Calculated properties

Compound & Symmetry & Method & Result \\
\hline
BaGeTeO6 & P-6c2 & r2SCAN shifted to the HSE06 gap & ordinary-ray index of refraction at a wavelength of 589 nm 1.82; refractive index n in the crystallographic c direction at λ = 589 nm 1.80 \\
Y4Sn3 & I-43d & DFT-LDA & density of states N(E) averaged over approximately EF ± 0.4 eV 0.543 states/eV per atom \\